We ran r2SCAN with HSE06 band edges on substitutional La on the Sr site in Ba$_{6}$SrZr(BO$_{3}$)$_{6}$ [R-3] (remark: further charges may be stable) and found that its (+/0) thermodynamic transition level above the valence band edge is 4.46 eV and its (+/0) thermodynamic transition level below the conduction band edge is 1.42 eV.